Simulation summary

Crystal & Symmetry & Functional & Isolated-layer ionization energy IE (work function if metallic) [eV] & Areal magnetization of an isolated monolayer [μB per nm²] & Calculated E$_{g}$(monolayer) − E$_{g}$(bulk) [eV] & Vacuum level difference across the freestanding monolayer [eV] \\
\hline
Zr$_{2}$CI$_{2}$ & R$\bar{3}$m & rev-vdW-DF2 & 3.92 & 0 & 0.00 & 0.00 \\